Formula & Space group & Case & Method & Remark & Surface energy [J/m2] \\
\hline
CaAgPO4 & #63 & (0 1 0) surface, half a layer of O termination above Ag & DFT (r2SCAN) & - & 0.77 \\
AgHgCdInS4 & #82 & (1 0 1) surface & r²SCAN+rVV10 & may be polar & 0.66 \\
Mg(BF4)F & #15 & (1 0 0) surface & r²SCAN+rVV10 & - & 0.42 \\
GeSi & Pnma & (100) surface & r²SCAN+rVV10 & - & 1.23 \\
CaGdZn4 & Imm2 & (121) surface & DFT (r2SCAN) & - & 1.02 \\
ZnIn2GeN4 & #121 & (1 0 1) surface & r²SCAN+rVV10 & - & 2.16 \\
Pd6SnTe2 & #107 & (1 0 0) surface, 6.0 Å slab & HSE12s & doubtful: it includes the strain energy of another functional's geometry & 0.87 \\
tetragonal barium dioxide & #139 & (0 0 1) surface & DFT (r2SCAN) & - & 0.34 \\